{"formula": "VNi2Pd", "sg": "I4/mmm", "xc": "r²SCAN + spin-orbit coupling", "magneto-crystalline anisotropy energy density K_MCA [MJ/m³]": 0.10, "MCA energy [meV per magnetic atom]": 0.031}
{"formula": "CrRuAs2", "sg": "Pmn2_1", "xc": "r²SCAN + spin-orbit coupling", "magneto-crystalline anisotropy energy density K_MCA [MJ/m³]": 0.50, "MCA energy [meV per magnetic atom]": 0.20, "magnetocrystalline anisotropy field μ₀H_A [T]": 2.5, "magnetic hardness parameter √(K/(μ₀M_s²))": 1.55, "theoretical limit of the magnetic energy product (BH)_max [kJ/m³]": 52, "spin magnetization [T]": 0.51}